Computed values

With r2SCAN+rVV10, we obtain for trigonal TiNi₃Sb₄ [P3̄m1, no. 164] a theoretical band gap of 0.00 eV.
Calculations on Sr2MgPt3Sb4 [P-4m2] with HSE06 yield a theoretical band gap with spin-orbit coupling of 0.00 eV.
Calculations on tetragonal dimolybdenum nitride with r2SCAN+DMFT at 600 K with a fixed double counting yield a magnetic ions' share of the states at the poorer edge of the gap by DMFT, taken as 0 if there is no gap or a wide band sets it of 0.00 %.
With r2SCAN+rVV10, we obtain for rhombohedral NiTiO₃(0001) with a rhombohedral Bi₂Se₃(0001) overlayer a work of separation of 0.468 J/m², a shortest distance across of 2.69 Å and an interface dipole of 0.0474 eV.